DFT results

Y2NiGa8 (P4/mmm); r²SCAN; reflectivity for light of wavelength 450 nm: 66 %; reflectivity for light of wavelength 550 nm: 64 %; reflectivity for light of wavelength 633 nm: 64 %; reflectivity for light of wavelength 650 nm: 64 %
Y₄SbAsSe₂ (P2/m); r²SCAN+rVV10; reflectivity for light of wavelength 450 nm: 30 %; reflectivity for light of wavelength 550 nm: 24 %; reflectivity for light of wavelength 633 nm: 20 %; reflectivity for light of wavelength 650 nm: 19 %